1. CaTi4N6 (space group Cmcm): r2SCAN G 137 GPa, elastic modulus 338 GPa
2. ScHf5Fe4 (space group P4/mmm): r2SCAN net magnetization 0.3 μB per atom
3. C4H12P10S8 (space group P-1): HSE06+D3(BJ) computed direct gap E_g,dir 1.020 eV
4. Ba6ZrO8 (space group Fm-3m): r2SCAN maximum phonon frequency at Γ (simulation cell) 543.7 cm^-1
5. Na4ScPa3Te8 (space group R-3m): r²SCAN+rVV10 average partial charge on sodium by Bader partitioning 0.85 e, average partial charge on scandium by Bader partitioning 1.67 e, average partial charge on protactinium by Bader partitioning 1.71 e, average partial charge on tellurium by Bader partitioning -1.28 e
6. Cs2NiO2 (space group I4/mmm): r²SCAN+U+rVV10 5p-projected electron count per Cs site in the occupied bands 5.9, centroid of the occupied Cs 5p PDOS (E_VBM = 0) -7.18 eV, 3d-projected electron count per Ni site in the occupied bands 8.2, centroid of the occupied Ni 3d PDOS (E_VBM = 0) -2.35 eV, 2p-projected electron count per O site in the occupied bands 5.2, centroid of the occupied O 2p PDOS (E_VBM = 0) -1.30 eV
7. Sc30Ta6(CN)N35 (space group Cm), spin polarization neglected: r2SCAN mean atomic volume 11 Å^3/atom
8. NiS (space group P4_2/mnm): r2SCAN intraband plasma frequency 4.13 eV, Fermi-surface rms average of v_F 3.97 ×10⁵ m/s, product of resistivity and mean free path 12.3 ×10⁻¹⁶ Ω m², minimum plasma energy ħω_p 3.36 eV, Drude plasma energy (maximum over directions) 5.34 eV, resistivity × MFP along the best axis 7.31 ×10⁻¹⁶ Ω m²
9. cubic perovskite BaNiO3 (space group Pm-3m), constrained to the SrNiO3 lattice: r2SCAN maximum spin magnetic moment on a single atom 0.958 μB
10. K2SrPuF8 (space group I-4m2): r2SCAN m_h* (∥ c) 19 m₀
11. EuVO4 (space group I41/amd): r²SCAN and HSE06 highest polar LO phonon frequency 1005 cm^-1
12. Ca3Fe4V6O24 (010) (space group P-1), outermost layer O, subsurface FeO2: r²SCAN+U outward relaxation of surface O atoms relative to the slab center 0.01 angstrom
13. Ca6ZnGa (space group I4/mmm): r2SCAN ratio of absorption cross-section to particle volume for a small sphere suspended in water at wavelengths of 400 to 700 nm 53 μm²/μm³, ratio of absorption cross-section to particle volume for a small sphere suspended in water at wavelengths of 700 to 1350 nm 4.9 μm²/μm³
14. Bi2OS2 (space group P4/nmm), excess electron self-trapped as a small polaron: r²SCAN+rVV10 (remark: no self-trapped carrier was found) self-trapping energy E_ST 0.00 eV
15. Au: LDA DOS within ~0.4 eV of E_F 0.290 states/eV per atom
16. Ta2NbS6 (space group Cmcm): r2SCAN fractional area of the dominant set of symmetry-equivalent faces on the Wulff polyhedron 85 %, crystal elongation from the Wulff construction 1.08